{"compound": "RuPS", "space_group": "P21/c", "system": "V_Ru, growth conditions giving the lowest defect formation energy", "method": "r2SCAN with HSE06 band edges", "remark": "further charges may be stable", "defect formation enthalpy with the Fermi energy at midgap [eV]": 3.14}
{"compound": "vanadium pentoxide (V2O5)", "space_group": "Cmcm", "system": "Cl_O, Wyckoff position 8f (0, 0.04, 0.12), chemical potentials set by the host's decomposition products", "method": "r2SCAN+rVV10 with HSE06 band edges", "defect formation enthalpy with the Fermi energy at midgap [eV]": 1.41}
{"compound": "beta-Zn2P2O7", "space_group": "C2/m", "system": "interstitial O, in the growth that favours it most", "method": "r2SCAN with HSE06 band edges", "remark": "further charges may be stable", "defect formation enthalpy with the Fermi energy at midgap [eV]": 1.64}
{"compound": "Zn2Si2As3P", "space_group": "C2", "system": "Al_Zn, growth conditions giving the lowest defect formation energy", "method": "r2SCAN with HSE06 band edges", "defect formation enthalpy with the Fermi energy at midgap [eV]": 0.45}